First-principles data

At the r2SCAN+rVV10 level, non-crystalline Hf20.6La14.9Zr4.8O32.2N27.4 (remark: a learned potential made the glass) shows an electronic dielectric constant of 5.67 and a static dielectric constant of 26.4. According to r2SCAN, Y3Ni2Ge3 (Cmcm) has an electron phonon coupling lambda of 0.28, a three lowest branches share of lambda of 10 %, a superconducting temperature of 0.00 K, a superconducting temperature anisotropic of 0.00 K, a Sommerfeld coefficient with phonon enhancement of 7.2 mJ/(K² mol of formula units) and a states of both spins at Fermi level of 0.30 per eV per atom. According to r2SCAN, Be3ZnSeTe3 (Pm) has a lowest optical phonon at the zone centre (negative if imaginary) of 58.00 cm⁻¹. According to r2SCAN+rVV10, Rb6Ba4Cu12Se13 (Im-3) has a formation energy of -1.0 eV/atom. According to r2SCAN+rVV10 with HSE06 band edges, Pnma ThS2(100) on Fm-3m MgO(100) has a valence offset (film less substrate) of -0.412 eV and a conduction offset (film less substrate) of -5.46 eV. According to r2SCAN with HSE06 band edges, v_{Al} in wurtzite aluminum arsenide (under the most favorable growth conditions for the defect) (remark: further charges may be stable) has a formation energy with Fermi level at valence band top (charge +3) of 2.03 eV, a formation energy with Fermi level at valence band top (charge +2) of 2.57 eV, a formation energy with Fermi level at valence band top (charge +1) of 2.92 eV, a formation energy with Fermi level at valence band top (charge 0) of 3.37 eV, a formation energy with Fermi level at valence band top (charge -1) of 3.94 eV and a formation energy with Fermi level at valence band top (charge -2) of 4.87 eV. At the r2SCAN level, Ti2IrCu (Cmcm) shows a plasma frequency of 3.23 eV, a rms Fermi velocity of 3.21 ×10⁵ m/s, a resistivity times mean free path of 16.1 ×10⁻¹⁶ Ω m², a lowest plasma frequency of 2.80 eV, a highest plasma frequency of 3.51 eV and a resistivity times mean free path along best axis of 14.3 ×10⁻¹⁶ Ω m². According to r2SCAN+rVV10 with HSE06 band edges, Cu vacancy in CuTiPSe5 (P-1) (site 2i at 0.04 0.35 0.37) (remark: further charges may be stable) has a unpaired electrons (charge 0) of 1 and a unpaired electrons (charge -1) of 0.00. At the r2SCAN level, Ba2Zn3As2O2 (I4/mmm) shows a hydrostatic bulk modulus of 66.6 GPa. According to HSEsol, ordered Ga0.5Al0.5P0.25Sb0.75 (C2) has a theoretical smallest direct gap of 1.395 eV. At the r2SCAN level, silicon telluride (Si2Te3) (C2/m) shows a bulk modulus of 9 GPa. According to r2SCAN, V6GePb (Pm-3) (at 6 GPa) has a volume of 14 Å³/atom.